## RuHfTe₄ [P2₁/m]
r2SCAN+rVV10 results
unit cell volume (12 atoms): 324.1 Å³

## double perovskite NbAlCa₂O₆
r2SCANh results
unit cell volume (Z = 2): 219.8 Å³

## magnesium hafnate (MgHfO₃) [R3c]
r2SCAN0 results
unit cell volume (hexagonal axes): 336.0 Å³
number of formula units Z: 6

## BiGa₂MnO₈ [Cmmm]
r2SCAN results
unit cell volume (24 atoms): 255.6 Å³

## CsBrF₂ [R-3m]
HSE06 results
unit cell volume (hexagonal axes): 385.9 Å³
number of atoms in the cell: 12
volume per atom: 32.16 Å³

## AlIn₂I₇ [P1]
r2SCAN+rVV10 results
unit cell volume: 431.1 Å³
number of atoms in the cell: 10

## MgO [Fm-3m]
PBE+D3(BJ) results
unit cell volume (Z = 4): 74.16 Å³
volume per atom: 9.270 Å³

## WZnF₆ [R-3]
PBE results
unit cell volume (hexagonal axes, 24 atoms): 343.2 Å³
volume per atom: 14.30 Å³

## FeRuTiGe [F-43m]
SCAN+rVV10 results
unit cell volume (Z = 4): 204.0 Å³

## MnMg₂CaS₄ [I4/mmm]
r2SCAN results
unit cell volume (Z = 2): 304.5 Å³
volume per atom: 19.03 Å³

## Zn₃SiP₂Br₄ [P-4m2]
r2SCAN+rVV10 results
unit cell volume: 243.0 Å³
number of atoms in the cell: 10

## Sn3SeTe2 [P-3m1]
PET-OMat-S (machine-learned potential) results
unit cell volume: 186.4 Å³
number of atoms in the cell: 6

## OsNa₅O₆ [C2/m]
r2SCAN results
unit cell volume (Z = 2): 283.4 Å³

## La8GaGe2 [C2/m]
r2SCAN results
unit cell volume (Z = 2): 676.1 Å³
volume per atom: 30.73 Å³

## Ta₂PSe₂ [P-3m1]
optB86b-vdW results
unit cell volume: 100.9 Å³
number of formula units Z: 1
volume per atom: 20.17 Å³

## FeCoNiPt [Pmmm]
HSE12s results
unit cell volume (4 atoms): 54.15 Å³
volume per atom: 13.54 Å³